DFT results

With PW91, we obtain for ScInO3 [R3c] a unit-cell volume (hexagonal axes) of 380.4 Å³ and a number of formula units Z of 6.
With r²SCAN, we obtain for HfPd5Sn [P4/mmm] a unit-cell volume of 120.4 Å³, a number of formula units Z of 1 and a volume per atom of 17.20 Å³.
With r²SCAN, we obtain for SrMg5Sn2 [Immm] a unit-cell volume (16 atoms) of 424.2 Å³ and a volume per atom of 26.51 Å³.
With r²SCAN, we obtain for Ru11Pt [Pmm2] a unit-cell volume (12 atoms) of 163.6 Å³ and a volume per atom of 13.63 Å³.
Calculations on CuAlTe2 [P-42m] with r2SCAN+rVV10 yield a unit-cell volume of 211.6 Å³ and a number of formula units Z of 2.
With PET-MAD-S 1.6+D3(BJ) (machine-learned potential), we obtain for BeZnTe2 [Pmn2_1] a unit-cell volume (8 atoms) of 199.8 Å³ and a volume per atom of 24.97 Å³.
With WC, we obtain for TiGeSi [C2/c] a unit-cell volume of 178.1 Å³ and a number of formula units Z of 4.
With r²SCAN, we obtain for Ti2SiO5 [I4_1/amd] a unit-cell volume (32 atoms) of 372.5 Å³.
With GGA-PBEsol, we obtain for V2SnSiO8 [Imm2] a unit-cell volume of 236.0 Å³, a number of atoms in the cell of 24 and a volume per atom of 9.835 Å³.
Calculations on Ca2PdPtN2 [Pmmm] with r²SCAN yield a unit-cell volume (6 atoms) of 100.5 Å³.
Calculations on pyrochlore Lu2Mn2O7 with r²SCAN yield a unit-cell volume (Z = 8) of 939.8 Å³ and a volume per atom of 10.68 Å³.
With PET-OMat-S (machine-learned potential), we obtain for Li4Zn5 [I4/mmm] a unit-cell volume of 266.6 Å³ and a number of atoms in the cell of 18.
Calculations on NaCl-type GaTe with OFR2 yield a unit-cell volume of 194.3 Å³ and a number of formula units Z of 4.
Calculations on PbNbNO2 [I4cm] with optB88-vdW yield a unit-cell volume (20 atoms) of 282.1 Å³.
With r²SCAN, we obtain for CaFe2Si2 [I4/mmm] a unit-cell volume of 158.0 Å³ and a number of formula units Z of 2.
Calculations on Zn3Hg2S4Se [I-4m2] with r²SCAN yield a unit-cell volume of 451.6 Å³ and a number of atoms in the cell of 20.